DFT results

When hole self-trapping in Pb₂B₂O₅ [#1] is calculated with r²SCAN, the polaron binding energy is 0.64 eV, the height of the level above the top of the valence band is 1.63 eV and the distortion energy E_dist is 0.99 eV. We ran r²SCAN on hole self-trapping in ordered Mg₀.₂Zn₀.₈S [#156] (remark: no self-trapped carrier was found) and found that its polaron binding energy is 0.00 eV.